First-principles data

[HSE06+SOC] Mg0.3125Zn0.6875O/Mg0.125Zn0.875O on GaN(0001) (remark: this method failed a lab check: barrier for holes): valence band offset (Mg0.3125Zn0.6875O relative to Mg0.125Zn0.875O) = -0.145 eV
[HSE06+SOC] junction between Al0.375Ga0.625P0.4375Sb0.5625 and In0.8125Al0.0625Ga0.125As0.375P0.625, pseudomorphic on InP(001): valence band offset (Al0.375Ga0.625P0.4375Sb0.5625 relative to In0.8125Al0.0625Ga0.125As0.375P0.625) = 0.481 eV, calculated bandgap of Al0.375Ga0.625P0.4375Sb0.5625 = 1.249 eV, calculated bandgap of In0.8125Al0.0625Ga0.125As0.375P0.625 = 1.128 eV